Sr2CuPdO4 in P2_1/m, #11 by r2SCAN+rVV10 -> net moment per formula unit 0.00 μB
Mg2HfIn3 in P4/mmm, #123 by DFT-r2SCAN -> net moment per formula unit 0.00 μB